Formula & Space group & Theory & Heat capacity at constant volume (50 K) [J/(mol K)] & Heat capacity at constant volume (100 K) [J/(mol K)] & Heat capacity at constant volume (200 K) [J/(mol K)] & Heat capacity at constant volume (298 K) [J/(mol K)] & Heat capacity at constant volume (600 K) [J/(mol K)] & Heat capacity at constant volume (1000 K) [J/(mol K)] \\
\hline
β-KBiS₂ & - & r2SCAN+rVV10 & 36.4 & 69.2 & 90.0 & 95.2 & 98.4 & 99.2 \\
K₂BaTa₂O₇ (potassium barium tantalum oxide) & I4/mmm, no. 139 & DFT (r2SCAN) & 50 & 127 & 208 & 245 & 282 & 293 \\